Computed values

TaCo2PH (space group Cmcm) by r2SCAN meta-GGA → volume of the conventional unit cell (20 atoms) 202.2 Å³
ordered ZnS0.5Se0.5 (space group P3m1) by SevenNet-0 (machine-learned potential) → unit cell volume (4 atoms) 87.67 Å³
Hg2CdTe3 (space group Imm2) by mBEEF → unit cell volume 419.7 Å³, number of formula units Z 2, volume per atom 34.97 Å³
Sr3Pb4Cu2S8 (space group P-1) by r2SCAN meta-GGA → cell volume 849.0 Å³, number of atoms in the cell 34
silicon disulfide (space group P21/c) by rVV10 → unit-cell volume 1173 Å³, number of atoms in the cell 48
SnTaTe4 (space group P-6m2) by optB88-vdW → cell volume V (6 atoms) 188.1 Å³
pyrolusite (manganese dioxide) by r2SCAN meta-GGA → conventional cell volume 54.96 Å³, number of atoms in the cell 6, volume per atom 9.160 Å³
InGaB2N4 (space group Pm) by GGA-PBE → volume of the conventional unit cell (8 atoms) 75.33 Å³
Zr8FeNiCo2 (space group P422) by TM → volume of the unit cell (12 atoms) 217.6 Å³
TlNp2S6 (space group Immm) by r2SCAN meta-GGA → conventional cell volume (Z = 2) 453.8 Å³
ScInAlN3 (space group P3m1) by PET-MAD-S 1.6 (machine-learned potential) → unit-cell volume 64.16 Å³, number of formula units Z 1
CaAuAgGe2 (space group F222) by HSE06 hybrid DFT → unit cell volume (Z = 4) 409.6 Å³